Nb4Cd3 (I4/mmm); PBEsol+DMFT; γ 23.485 mJ/(mol K²)